DFT-r2SCAN run on Y5AuGa2 (I4/mcm) finished: absorption of a small sphere in water (400 to 700 nm) = 29 μm²/μm³, absorption of a small sphere in water (700 to 1350 nm) = 5.2 μm²/μm³